[r2SCAN] Ta₃B₂C₂ in R3̄m, No. 166: net magnetization = 0.0 μB per atom
[r²SCAN+U] MnRhTaO₆ in P4₂nm, No. 102: net magnetization = 0.0 μB per atom
[r2SCAN] EuMg₅As₄ in P3̄m1, No. 164: net magnetization = 0.7 μB per atom
[r2SCAN] V₅B₆ in Cmmm, No. 65: net magnetization = 0.0 μB per atom
[r2SCAN] Sr₂RhO₄ in I4₁/acd, No. 142: net magnetization = 0.1 μB per atom
[r2SCAN] Mg₅NiPt₆ in Immm, No. 71: net magnetization = 0.0 μB per atom
[r2SCAN] MgCoZn₁₁ in C2/m, No. 12: net magnetization = 0.0 μB per atom
[r2SCAN] LiBF₄ in P3₁21, No. 152: net magnetization = 0.0 μB per atom